r²SCAN gives AuCuS (space group Cmcm) a strongest infrared line of 324 cm-1, a strongest infrared line's intensity of 104 km/mol, a total infrared intensity of 273 km/mol and a highest polar longitudinal frequency of 395 cm-1.

r²SCAN gives K4OsO5 (space group C2) a hole mass (along b) of 48 m_e.

r²SCAN+D3(BJ)-ATM gives GaInCu<sub>2</sub>O<sub>4</sub> (space group P-6m2) a mean electron mass of 0.53 electron masses.

r²SCAN with HSE06 band edges gives Li on the Ca site (Li<sub>Ca</sub>) in pseudowollastonite (CaSiO<sub>3</sub>) (space group C2/c) (on the 4e position, fractional coordinates 0, 0.66, 0.25) (remark: further charges may be stable) a transition level above valence band (0/-1) of 1.78 eV and a transition level below conduction band (0/-1) of 4.76 eV.

r²SCAN gives AlZn<sub>3</sub>Cu<sub>2</sub> (space group Fddd) a plasma frequency of 7.76 eV, a rms Fermi velocity of 10.5 ×10⁵ m/s, a resistivity times mean free path of 9.55 ×10⁻¹⁶ Ω m², a lowest plasma frequency of 7.24 eV, a highest plasma frequency of 8.10 eV and a resistivity times mean free path along best axis of 8.76 ×10⁻¹⁶ Ω m².

r²SCAN predicts that ScLa<sub>2</sub>BaO<sub>5</sub> (space group Immm) has a shear modulus of 59.3 GPa, a Young's modulus of 153 GPa, a Poisson ratio of 0.29, a density of 6.16 g/cm³, a hydrostatic bulk modulus of 120 GPa and a universal anisotropy index of 0.29.

r²SCAN gives Tl2U3O8(IO3)4 (space group P-1) an elastic constant (C11) of 87.7 GPa, an elastic constant (C12) of 9.9 GPa, an elastic constant (C13) of 15.5 GPa, an elastic constant (C22) of 31.3 GPa, an elastic constant (C23) of 13.7 GPa and an elastic constant (C33) of 38.3 GPa.

r²SCAN gives Mo<sub>2</sub>Er<sub>2</sub>C<sub>3</sub> (space group C2/m) a field gradient Vzz (Mo) of -9.08 ×10²¹ V/m², a field gradient's asymmetry (Mo) of 0.20, a quadrupole coupling size (Mo) of 4.83 MHz and a highest NQR line (Mo) of 1.44 MHz.

DFT-LDA gives CrCu<sub>2</sub>Se<sub>4</sub> (space group C2) a calculated band gap of 0.00 eV.

r²SCAN gives Mo<sub>4</sub>GaTe<sub>4</sub>S<sub>4</sub> (space group F-43m) a field gradient Vzz (Ga) of 0.62 ×10²¹ V/m², a field gradient's asymmetry (Ga) of 0.31, a quadrupole coupling size (Ga) of 2.58 MHz, a highest NQR line (Ga) of 1.31 MHz, a field gradient Vzz (Mo) of -3.21 ×10²¹ V/m² and a field gradient's asymmetry (Mo) of 0.59.

r²SCAN gives U<sub>3</sub>PtCs<sub>2</sub>O<sub>12</sub> (space group R-3m) a mean Bader basin volume (Cs) of 40.1 Å³, a mean Bader basin volume (Pt) of 12.2 Å³, a mean Bader basin volume (U) of 14.3 Å³ and a mean Bader basin volume (O) of 15.7 Å³.

PBE0 predicts that a defect pair of La on the Zr site and W on the Hf site (La<sub>Zr</sub>–W<sub>Hf</sub>) in ZrHfO<sub>4</sub> (space group Pc) (ordered alloy) (remark: some electrons of La_Zr–W_Hf(-4) may be the host's own; some electrons of W_Hf(-3) may be the host's own) has a binding energy (positive if they attract) (La_Zr(-1) + W_Hf(-3) → La_Zr–W_Hf(-4)) of -0.06 eV.

HSE gives K2CuSb (space group Cmcm) a calculated least direct gap of 1.98 eV and a calculated band gap with spin-orbit coupling of 1.75 eV.

r²SCAN+rVV10 predicts that C<sub>13</sub>H<sub>24</sub>N<sub>2</sub>O (space group P2/c) has an energy above hull of 58 meV/atom, a cohesive energy of 4.44 eV/atom and a density of 1.24 g/cm³.

r²SCAN+rVV10 gives SrIr (space group P63/mmc) an interband ε2 (0.5 eV) of 16, an interband ε2 (0.75 eV) of 20, an interband ε2 (1 eV) of 17, an interband ε2 (1.25 eV) of 12, an interband ε2 (1.5 eV) of 9.1 and an interband ε2 (2 eV) of 15.

r²SCAN gives a (110) slab of ErP (space group Fm-3m) (top layer half a plane of ErP, then ErP) a work function of 4.14 eV.